Simulation summary

BiReO4 (Cmcm)
functional: r2SCAN, intrinsic part, bands filled at 300 K
intrinsic spin Hall conductivity calculated with r²SCAN: -18 ħ/e S/cm
unconventional spin Hall conductivity (r²SCAN, spin polarisation along the spin flow): 32 ħ/e S/cm